Calculated properties

zirconium(IV) nitride [No. 11] by GGA-PBEsol => cell volume V 173.5 Å³, number of atoms in the cell 14
Ge3 Se3 Sn1 Te1 [No. 160] by GGA-PBEsol => cell volume V (hexagonal axes) 577.1 Å³, number of formula units Z 3, volume per atom 24.05 Å³